formula & space group & theory & remark & result \\
\hline
Li4Ga4Al2SnGe & Cm & PBEsol & - & unit-cell volume 441.6 Å³; number of atoms in the cell 24; volume per atom 18.40 Å³ \\
cubic Au2 Cu1 Ga1 & Fm-3m & PET-MAD-S 1.6 (machine-learned potential) & - & unit-cell volume 243.1 Å³; number of atoms in the cell 16 \\
orthorhombic Cu1 P1 Se1 & Pnma & HSEsol & - & unit-cell volume 226.8 Å³; number of formula units Z 4; volume per atom 18.90 Å³ \\
monoclinic Al4 Fe1 Ir6 Mn1 & C2/m & MACE-MPA-0 (machine-learned potential) & - & unit-cell volume (Z = 2) 332.0 Å³ \\
monoclinic Co3 Mn1 Ni6 & P21/m & PBEsol & - & unit-cell volume (Z = 2) 211.8 Å³; volume per atom 10.59 Å³ \\
tetragonal Ga1 Rh6 Ti1 & P4/mmm & r²SCAN & - & unit-cell volume (Z = 1) 110.9 Å³; volume per atom 13.86 Å³ \\
orthorhombic Al1 Ca1 Pt1 & Pbcm & MACE-MPA-0 (machine-learned potential) & - & unit-cell volume (12 atoms) 253.2 Å³ \\
rock-salt NaBr & Fm-3m & LDA & - & unit-cell volume (8 atoms) 195.2 Å³; volume per atom 24.40 Å³ \\
tetragonal Cu1 Nb4 Sn1 & I422 & HSE06 & - & unit-cell volume (12 atoms) 212.6 Å³ \\
orthorhombic C3 Hf4 O1 & Cmmm & r²SCAN & - & unit-cell volume 197.0 Å³; number of atoms in the cell 16; volume per atom 12.31 Å³ \\
orthorhombic B2 Fe1 Re1 & Amm2 & TM & - & unit-cell volume (Z = 2) 71.79 Å³ \\
orthorhombic B1 Li1 Si2 & C2221 & r²SCAN & - & unit-cell volume (16 atoms) 209.8 Å³ \\
KGaPbS4 & I-4 & PBEsol & - & unit-cell volume 406.9 Å³; number of atoms in the cell 14 \\
rhombohedral Ga1 Sb1 Y4 & R-3m & LDA & - & unit-cell volume (hexagonal axes, 18 atoms) 495.9 Å³ \\
orthorhombic B4 Cr1 Re1 & Pmma & r²SCAN & - & unit-cell volume (Z = 2) 103.3 Å³ \\
trigonal Hf1 Mo3 V8 & P3m1 & PET-OMat-S (machine-learned potential) & - & unit-cell volume (12 atoms) 177.8 Å³ \\
Mg4Hg2Te5S & P1 & HSE06 & - & unit-cell volume 388.0 Å³; number of atoms in the cell 12 \\
orthorhombic Cd8 La2 Li1 Zn1 & Pmm2 & r²SCAN & - & unit-cell volume 278.0 Å³; number of atoms in the cell 12 \\
tetragonal Dy2 S2 Te1 & I4/mmm & PBEsol & - & unit-cell volume (Z = 2) 254.5 Å³ \\
Rh2B & Pnma & PBEsol & - & unit-cell volume (12 atoms) 134.4 Å³ \\
Dy3Cr6Zn2 & I-42m & PBE & - & unit-cell volume (44 atoms) 807.8 Å³ \\
Nb6AsS7 & P-6 & r²SCAN & - & unit-cell volume 278.2 Å³; number of atoms in the cell 14 \\
Ni5PdPt6 & Cmmm & r²SCAN & - & unit-cell volume (Z = 2) 323.8 Å³ \\
trigonal Se & P3121 & PBE+D3(BJ) & - & unit-cell volume (3 atoms) 73.14 Å³ \\
hexagonal C2 Nb1 Si1 & P63mc & r²SCAN & - & unit-cell volume (8 atoms) 98.63 Å³ \\
hexagonal Ge1 Sn1 & P63mc & SCAN & - & unit-cell volume 115.1 Å³; number of formula units Z 2; volume per atom 28.77 Å³ \\
tetragonal Pb1 S2 & I4/mcm & r²SCAN & - & unit-cell volume (Z = 4) 285.9 Å³ \\
tetragonal As2 Be1 Ge1 & I-42d & HSE06 & - & unit-cell volume 315.5 Å³; number of atoms in the cell 16 \\
monoclinic La2 Nb2 O9 Si1 & C2/m & PBEsol & - & unit-cell volume 715.7 Å³; number of atoms in the cell 56 \\
TiAuZnAl & F-43m & HSE06 & - & unit-cell volume 253.8 Å³; number of formula units Z 4 \\
orthorhombic F1 N1 V1 & Cmmm & PBEsol & not the ground state & unit-cell volume 125.3 Å³; number of formula units Z 4 \\
Au3Sn2Si & C2/c & r²SCAN & - & unit-cell volume 547.7 Å³; number of atoms in the cell 24 \\